Simulation summary

Li4SnS4 (P42/nmc, No. 137); r²SCAN; unit cell volume (Z = 2) 375.7 Å³
rocksalt YN (Fm-3m, No. 225); PBEsol; unit cell volume (Z = 4) 114.5 Å³; volume per atom 14.31 Å³
HfSTe (P-6m2, No. 187); r²SCAN+rVV10; cell volume V (Z = 2) 156.4 Å³
Ni3Pt5Si4 (I-42m, No. 121); HSEsol; volume of the unit cell (Z = 2) 333.4 Å³; volume per atom 13.89 Å³